Simulation summary

Within r2SCAN, monoclinic VNi₄Zn in C2/m is found to have a volume of the conventional unit cell of 133.8 Å³, a number of formula units Z of 2 and a volume per atom of 11.15 Å³.
Within PBEsol, trigonal Sr₂VSnS₆ in P-3m1 is found to have a volume of the conventional unit cell of 220.6 Å³, a number of atoms in the cell of 10 and a volume per atom of 22.06 Å³.